Computed values

| Compound | Space group | System | Method | Result |
|---|---|---|---|---|
| O9SiTi2Y2 | No. 12 | - | r2SCAN | hull distance 45 meV per atom; cohesive energy Ec 6.90 eV atom⁻¹; density 4.59 g/cm3 |
| O6Pd3Zn | No. 65 | -1.5% [010] uniaxial strain | PBEsol | volume per atom 11 Å3/atom |
| C3In3Sc4Y2 | No. 15 | - | r2SCAN | nearest-neighbour bond length d(Sc–C) 2.29 Å; nearest-neighbour bond length d(Y–C) 2.50 Å; NN In–In separation 3.05 Å |
| rocksalt strontium monosulfide(210) | - | terminated by SrS over SrS | r2SCAN+rVV10 | displacement of surface strontium atoms away from the middle of the slab -0.11 Å; displacement of surface sulfur atoms away from the middle of the slab -0.01 Å |